According to r2SCAN+rVV10, orthorhombic ScSe3 [Cmcm, no. 63] has an energy above hull of 84 meV/atom, a cohesive energy of 4.23 eV/atom, a states at Fermi level of 0.16 per eV per atom, an unenhanced Sommerfeld coefficient of 1.48 mJ/(mol K²) and a density of 5.55 g/cm³.

At the DFT (r2SCAN) level, SrPd2In2 [P4/nmm] shows an energy above hull of 23 meV/atom, a cohesive energy of 3.65 eV/atom, a states at Fermi level of 0.48 per eV per atom, an unenhanced Sommerfeld coefficient of 5.65 mJ/(mol K²) and a density of 7.49 g/cm³.

At the r2SCAN+rVV10 level, Pt2Bi3Te [P21] shows an energy above hull of 9 meV/atom, a cohesive energy of 4.04 eV/atom, a states at Fermi level of 0.43 per eV per atom, an unenhanced Sommerfeld coefficient of 6.06 mJ/(mol K²), a density of 12.59 g/cm³ and a formation energy with spin-orbit coupling of -0.242 eV/atom.

According to r2SCAN+rVV10, orthorhombic FeTaTe5 [Cmcm, no. 63] has an energy above hull of 30 meV/atom, a cohesive energy of 3.90 eV/atom, a states at Fermi level of 0.36 per eV per atom, an unenhanced Sommerfeld coefficient of 5.88 mJ/(mol K²), a density of 7.69 g/cm³ and a formation energy with spin-orbit coupling of -0.210 eV/atom.